First-principles data

| Compound | Symmetry | Method | Result |
|---|---|---|---|
| Mo2S2SeTe | C2/m | r²SCAN+rVV10 | volume of the unit cell (24 atoms) 500.6 Å³; volume per atom 20.86 Å³ |
| InGaSeTe | P3m1, trigonal | PBE+D3(BJ) | cell volume V 473.5 Å³; number of atoms in the cell 16 |
| ZrSn2O6 | P-31m, trigonal | r²SCAN+rVV10 | conventional cell volume (9 atoms) 109.2 Å³ |
| GaBNP | P3m1 | MACE-MPA-0 (machine-learned potential) | unit cell volume 48.67 Å³; number of formula units Z 1; volume per atom 12.17 Å³ |
| ZnTlAlSe2STe | P1 | PBEsol | cell volume V (7 atoms) 182.9 Å³ |
| MgSnZn2O4 | P-42m, tetragonal | PBEsol | volume of the conventional unit cell 107.6 Å³; number of formula units Z 1 |
| Cd2Zn2S3Te | P3m1, trigonal | PBE | unit cell volume 202.5 Å³; number of atoms in the cell 8; volume per atom 25.31 Å³ |
| YRhAl5 | P4/mmm, tetragonal | BLYP | conventional cell volume (7 atoms) 132.7 Å³; volume per atom 18.95 Å³ |
| calcium orthogermanate (Ca2GeO4) | P-3m1, trigonal | MACE-MPA-0 (machine-learned potential) | volume of the conventional unit cell 201.3 Å³; number of atoms in the cell 14; volume per atom 14.38 Å³ |
| CaIr2SiPb | I4mm | PET-OMAD-S (machine-learned potential) | volume of the unit cell (10 atoms) 195.5 Å³; volume per atom 19.55 Å³ |
| Bi17W3O33 | P1, triclinic | r²SCAN+U | unit cell volume (53 atoms) 853.8 Å³; volume per atom 16.11 Å³ |
| Sr2TeBr2 | P-3m1, trigonal | r²SCAN+rVV10 | cell volume 174.7 Å³; number of atoms in the cell 5 |
| tetragonal rutile tin dioxide | - | SCAN | unit cell volume 72.34 Å³; number of atoms in the cell 6; volume per atom 12.06 Å³ |
| WZr2TiN2 | Amm2 | r²SCAN | cell volume V 168.7 Å³; number of atoms in the cell 12; volume per atom 14.06 Å³ |
| fluorite-type SrCl2 | Fm-3m | PET-OMAD-S (machine-learned potential) | volume of the conventional unit cell (12 atoms) 329.6 Å³; volume per atom 27.47 Å³ |
| Rb2SnClBr5 | I4mm, tetragonal | HSE06 | conventional cell volume 632.2 Å³; number of atoms in the cell 18 |